- GaCuZr (P63/mmc): r2SCAN meta-GGA Cu quadrupolar coupling constant CQ (absolute value) 13.9 MHz, maximum copper nuclear quadrupole resonance (NQR) frequency 6.95 MHz, Vzz at the Ga nucleus 8.86 ×10²¹ V/m², asymmetry parameter η of the Ga EFG tensor 0.00, Ga quadrupolar coupling constant CQ (absolute value) 36.6 MHz, maximum gallium nuclear quadrupole resonance (NQR) frequency 18.3 MHz
- WTaSe3S (Pm), (001)-plane biaxial strain: -0.75%: HISS+SOC calculated energy band gap 0.00 eV
- NiLaGe3 (I4mm): r2SCAN meta-GGA 5d-projected local density of states at the Fermi level per eV per lanthanum atom 0.17, 4f-projected local density of states at the Fermi level per eV per lanthanum atom 0.083, 3d-projected local density of states at the Fermi level per eV per nickel atom 0.20, 4s-projected local density of states at the Fermi level per eV per germanium atom 0.035, 4p-projected local density of states at the Fermi level per eV per germanium atom 0.17
- Co15Mn2Th2 (R-3m): r2SCAN meta-GGA average volume per atom 13.2 Å3/atom
- C10H12Cl2N2Si (C2/c): r2SCAN+rVV10 modulus of rigidity 2.9 GPa, Young modulus 8.1 GPa, Poisson's ratio (μ) 0.40, mass per unit volume 1.50 g/cm3, bulk modulus −V(∂P/∂V) 12.3 GPa, universal anisotropy index A^U 6.1
- PbIrZrLi (F-43m): DFT (PBEsol) (remark: without LO-TO splitting) highest phonon wavenumber at q = 0 (without LO–TO splitting) 361 cm⁻¹
- Fe3N2S (Imm2), double counting: fixed, bands: pbesol, kelvin: 600: PBEsol+DMFT at 600 K with a fixed double counting magnetic-ion contribution to the states at the poorer edge of the DMFT gap (0 if there is no gap or a wide band sets it) 0.00 %, mean persistent Fe moment (DMFT) 1.64 Bohr magnetons
- AuPtBa2 (P21/m): r2SCAN meta-GGA elastic constant C46 -1.8 GPa
- ZnCo (P4/nmm): r2SCAN+DMFT at 600 K with a fixed double counting, paramagnetic PM-state E_gap (DMFT) 0.0 eV, largest instantaneous local magnetic moment along one axis from DMFT 1.48 Bohr magnetons, largest screened local moment along one axis from paramagnetic DMFT 0.60 Bohr magnetons
- N-terminated ditantalum nitride (11−21) (ε-Fe2N type)/copper(111) interface: r2SCAN+rVV10 separation work 2.27 J/m², interfacial work of adhesion (bounded above by 2γ of the metal) 2.27 J/m², θc 77.0 °, interface spacing 1.51 Å
- Na4PuSb3Te8 (R-3m): r2SCAN+rVV10 formation energy relative to the convex hull 7 meV per atom, cohesion energy 3.02 eV per atom, mass per unit volume 5.67 g/cm3, energy of formation including the spin-orbit interaction -0.718 eV per atom
- RuCoSb4 (P2/m): r2SCAN meta-GGA avg. Bader charge (Co) -0.18 e, avg. Bader charge (Ru) -0.40 e, avg. Bader charge (Sb) 0.14 e
- ScGe2TaO8 (I-4m2): r2SCAN meta-GGA total (electronic + ionic) dielectric constant 16.2
- Pm2RbF7 (Cmmm): r2SCAN meta-GGA (remark: 4f levels left out) formation energy relative to the convex hull 74 meV per atom, mass per unit volume 4.44 g/cm3
- InB5P6 (R3): HSE06 hybrid DFT mass per unit volume 3.640 g/cm3, average nearest-neighbour interatomic distance 2.013 Å, a-axis length 5.808 Å, c-axis lattice parameter 16.61 Å, mean distance between the boron site and the 4 closest atoms 2.011 Å
- beta-iron tetraphosphide, n-type carriers: r2SCAN + spin-orbit coupling (remark: The undoped crystal's own electrons and holes change the coefficient by 10 μV/K or more up to 10¹⁸ per cm³ at 900 K, and the second set's often at heavier doping and lower temperature too. Those values hang on the gap, and on giving electrons and holes the same relaxation time. r2SCAN usually makes a gap too narrow) S (600 K, doping 1e+18 cm⁻³) -721 uV/K, S (600 K, doping 1e+19 cm⁻³) -524 uV/K, S (600 K, doping 1e+20 cm⁻³) -329 uV/K, S (600 K, doping 1e+21 cm⁻³) -154 uV/K